We ran GGA-PBEsol on monoclinic Ba₂Sr₂CaO₅ (space group Cm, #8) (remark: doubtful: the cell and its end members may not have kept one structure) and found that its ΔH_mix relative to Sr₄CaO₅ (I4/m) and Ba₄CaO₅ (I4/m) is 20.81 meV/atom.